Calculated properties

Compound  Symmetry  Case  Functional  Remark  Result
Cs3P2Pt  C2/c  -  r2SCAN+rVV10  -  average Bader volume per Cs atom 37.2 Å³; average Bader volume per Pt atom 35.0 Å³; average Bader volume per P atom 28.3 Å³
SrCu(TeO3)2  C2/c  at 600 K  DFT (r2SCAN)  -  phonon thermal conductivity along the a axis 1.0 W/m·K; lattice thermal conductivity κl in the b direction 1.8 W/m·K; κ_lat (c axis) 1.3 W/m·K
Fe2Ni2Pd3  C2/m  -  DFT (r2SCAN)  -  modulus of rigidity (G) 64.0 GPa; Young's modulus 172 GPa; Poisson's ratio 0.34; D_calc 9.96 g/cm³; bulk modulus B 183 GPa; universal elastic anisotropy (AU) 1.2
La2FeIn8  P4/mmm  -  DFT (r2SCAN)  -  NN Fe–In separation 2.79 angstrom; In–In nearest-neighbor distance 2.93 angstrom; NN La–In separation 3.34 angstrom
C2HgIKN2  Cmcm  Ba at the K position, 1 out of 6  DFT (r2SCAN)  doubtful  energy of substitution -0.58 eV
MoTa4  R-3m  -  DFT (PBEsol)  -  room-temperature resistivity 16.7 μΩ cm
Pd5SiTi  P4/mmm  -  PBEsol+DMFT  -  max. long-lived d moment (PM state) 0.298 μ_B; max. d-shell μ_inst 1.599 μ_B; effective mass enhancement 1.260
Pt3Sb  I4/mmm  -  r2SCAN with spin–orbit coupling  The undoped crystal's own electrons and holes change the coefficient by 10 μV/K or more up to 10²¹ per cm³ at 300 K, up to 10²¹ at 600 K and up to 10²¹ at 900 K, and the second set's often at heavier doping and lower temperature too. Those values, of which some even have their sign reversed, hang on the overlap, and on giving electrons and holes the same relaxation time. HSE06 gives these bands no gap  S_undoped(300 K) with DOS scattering -30 uV/K; S_undoped(600 K) with DOS scattering -43 uV/K; S_undoped(900 K) with DOS scattering -47 uV/K
O5SeW  Cc  -  DFT (r2SCAN)  -  NLO coefficient d_powder 10.7 pm/V; maximum second-order NLO coefficient d for co-polarized fundamental and SH waves 18.9 pm/V; Miller δ 0.267 pm/V
magnesium sulfide  P63mc  -  hybrid DFT (HSE06)  -  a-axis lattice thermal conductivity at 300 K (BTE, HSE06) 32.46 W/m·K; lattice thermal conductivity along the b axis at 300 K from the Boltzmann transport equation with HSE06 32.46 W/m·K; component of the lattice thermal conductivity tensor along c at 300 K (DFT-HSE06, BTE) 27.81 W/m·K; phonon MFP at 50% of cumulative κL at 300 K from the HSE06 Boltzmann transport equation 63.5 nm; isotropic average of κl at 300 K in the absence of isotopic disorder (HSE06 Boltzmann transport calculation) 32.67 W/m·K; Γ_4ph/Γ_total of heat-carrying modes (300 K, BTE, HSE06) 11.8 %
KPrO2(0001)/zinc orthostannate (101) [spinel (111)] interface  -  -  r2SCAN+rVV10 with HSE06 band edges  4f levels left out  valence-band edge of KPrO2 above that of Zn2SnO4 1.26 eV; conduction-band edge of KPrO2 above that of Zn2SnO4 3.47 eV
CrMnS4  P-6m2  periodic 1/1 multilayer  rev-vdW-DF2  -  E_f -0.73 eV atom⁻¹
C8H8N2O4  P-1  -  r2SCAN+rVV10  -  CBM effective mass 2.80 m_0
La3RhSn (001) surface  Pnma  -  DFT (r2SCAN)  -  surface energy σ 0.80 J/m²
Ag6O8SeSi  I41/amd  -  r2SCAN with spin–orbit coupling  The undoped crystal's own electrons and holes change the coefficient by 10 μV/K or more up to 10²⁰ per cm³ at 300 K, up to 10²⁰ at 600 K and up to 10²¹ at 900 K, and the second set's often at heavier doping and lower temperature too. Those values, of which some even have their sign reversed, hang on the gap, and on giving electrons and holes the same relaxation time. r2SCAN can close a real gap. HSE06 gives these bands a gap of 0.81 eV  intrinsic Seebeck coefficient at 300 K -49 uV/K; intrinsic Seebeck coefficient at 600 K -58 uV/K; intrinsic Seebeck coefficient at 900 K -80 uV/K
H on an interstitial site at the C54-TiSi2(111)/Si(001) interface  -  1.12×10¹⁴ atoms/cm²  hybrid DFT (HSE06)  an idealized interface; the same calculation in r2SCAN failed its lab check  n-type SBH 0.49 eV; p-type SBH 0.66 eV
FeGaMg  Cmcm  -  DFT (r2SCAN)  -  E_f -0.12 eV atom⁻¹
barium fluoride (110)/cubic cadmium sulfide (110) junction  -  -  r2SCAN+rVV10  -  interface separation energy 0.663 J/m²; shortest distance across the interface 2.30 angstrom; interface dipole potential -2.03 eV
Nd3IrO7  Pm  -  r2SCAN shifted to the HSE06 gap  -  index of refraction for b-polarized light (589 nm) 2.49; refractive index (589 nm, 5° from c) 2.40; refractive index at 589 nm nearly normal to the bc plane 2.61
Hf2RhTa2 (107) surface  I4/mmm  -  DFT (r2SCAN)  -  WF 4.23 eV
Ga2Si2Ti5  Cmce  -  DFT (r2SCAN)  -  real part of the relative permittivity at 633 nm 3.7; Im(ε) at 633 nm 21
Ga2H6Sr  R3m  -  GAM  doubtful: it includes the strain energy of another functional's geometry  E_f 0.11 eV atom⁻¹
Mo9NiSi6  I-42m  -  DFT (r2SCAN)  -  Ep,mid/Ep,max of the three principal plasma energies 0.78; solar-weighted absorptance of a planar surface 38 %; visible light transmission (VLT) at 200 nm film thickness 0.00 %; Q_LSP (−ε′/ε″) at 555 nm 0.15; optical reflectivity at a wavelength of 555 nm 59 %; polarization-dependent reflectance difference (555 nm) 1 points
GaHfMg2  P4/mmm  -  RPA@r2SCAN  -  E_f -0.16 eV atom⁻¹
Nb5Mo3  P4/mmm  -  DFT (r2SCAN)  -  plasma energy ħω_p 7.11 eV; root-mean-square Fermi velocity 7.06 ×10⁵ m/s; resistivity–mean free path product (ρλ) 7.18 ×10⁻¹⁶ Ω m²; lowest plasma frequency ωp 6.16 eV; ωp,max 7.54 eV; figure of merit ρλ along the optimal transport axis 6.34 ×10⁻¹⁶ Ω m²
CsO2Sc  C2/c  -  r2SCAN+rVV10  -  bulk modulus 24 GPa
Ga12La4Pt  Im-3m  -  DFT (r2SCAN)  -  La 5d PDOS per atom integrated over occupied states 2.5; occupied La 5d band center relative to the Fermi level -2.52 eV; La 4f PDOS per atom integrated over occupied states 0.2; occupied La 4f band center relative to the Fermi level -1.47 eV; Pt 5d PDOS per atom integrated over occupied states 8.9; occupied Pt 5d band center relative to the Fermi level -3.49 eV
BaSrRhO3  C2/m  (100) surface, 13.0 Å film  DFT (r2SCAN)  -  surface energy σ 0.62 J/m²
AgCl6MnTl  P312  -  r2SCAN+U+rVV10  -  E above hull 31 meV/atom; D_calc 4.50 g/cm³; E_form (SOC) -1.020 eV atom⁻¹
AlIn2Y  P4/mmm  -  DFT (r2SCAN)  -  mean Bader charge on yttrium atoms 1.41 e; mean Bader charge on indium atoms -0.57 e; mean Bader charge on aluminum atoms -0.28 e
BaNi4O8  R-3m  -  r2SCAN+U  -  principal EFG component Vzz at the Ba site -36.2 ×10²¹ V/m²; EFG asymmetry parameter η at the Ba site 0.00; unsigned quadrupole coupling constant (QCC) of Ba 206 MHz; highest nuclear quadrupole resonance frequency of barium 103 MHz
RbEuGeS4  P21  -  r2SCAN+rVV10  -  density of states at the Fermi level 0.30 per eV per atom